Crystal & Symmetry & Method & Result \\
\hline
Hf$_{3}$Sb$_{4}$ & I4/mmm, tetragonal & PBEsol & conventional cell volume 310.2 Å³; number of atoms in the cell 14 \\
CrP$_{2}$O$_{6}$ & C2/c, monoclinic & r²SCAN+U & conventional cell volume 922.3 Å³; number of atoms in the cell 72; volume per atom 12.81 Å³ \\